| Formula | Space group | Theory | Result |
|---|---|---|---|
| Ac1 Br1 O2 Pb1 | I4mm | r2SCAN+rVV10 | Pb-site V_zz -10.8 ×10²¹ V/m²; electric field gradient asymmetry η at the lead nucleus 0.00; Ac-site V_zz 26.2 ×10²¹ V/m²; electric field gradient asymmetry η at the actinium nucleus 0.00; O-site V_zz 4.34 ×10²¹ V/m²; electric field gradient asymmetry η at the oxygen nucleus 0.83 |
| As1 Cu1 O4 Pb1 | P-1 | r2SCAN meta-GGA | Pb-site V_zz -19.3 ×10²¹ V/m²; electric field gradient asymmetry η at the lead nucleus 0.50; Cu-site V_zz -9.22 ×10²¹ V/m²; electric field gradient asymmetry η at the copper nucleus 0.24; magnitude of the Cu quadrupole coupling constant 49.1 MHz; maximum copper nuclear quadrupole resonance (NQR) frequency 24.8 MHz |